First-principles data

According to PET-OMat-S+D3(BJ) (machine-learned potential), GaIn2As3 in P3m1 has a cell volume of 320.7 Å³ and a number of atoms in the cell of 12.

According to GGA-PBE, ZnAs2 in P21/c has a cell volume (Z = 8) of 580.1 Å³ and a volume per atom of 24.17 Å³.

At the GGA-PBEsol level, Sr2Pd4As3Pb in P-4m2 shows a cell volume (10 atoms) of 206.0 Å³.

According to r2SCAN+rVV10, Tl2S (thallous sulfide) in P63/mmc has a cell volume of 182.8 Å³, a number of formula units Z of 2 and a volume per atom of 30.46 Å³.

According to r2SCAN meta-GGA, ErPt2Sn in P63/mmc has a cell volume of 158.3 Å³, a number of formula units Z of 2 and a volume per atom of 19.79 Å³.

At the OFR2 level, Cu2P in Fm-3m shows a cell volume of 160.3 Å³, a number of formula units Z of 4 and a volume per atom of 13.36 Å³.

At the GFN1-xTB (tight binding) level, rock-salt gallium(III) phosphide shows a cell volume (Z = 4) of 149.2 Å³.

At the r2SCAN meta-GGA level, Sr2Ca2SiGeO8 in C2 shows a cell volume (28 atoms) of 403.3 Å³.